Formula	Method	Remark	Fermi level at 300 K [eV]	Log10 of the solubility per cm³	Supersaturation [eV]
crystal of ZnO with lithium doping of 10^15 per cm³, thermally annealed at 950 °C following 950 °C growth at anion share 0.85 under hydrogen at 10^0 bar	HSE (33% exact exchange) defect energies in mass-action equations	hydrogen from H2 or its compound with the anion, whichever gives it the lower chemical potential	0.468	19.91	-1.11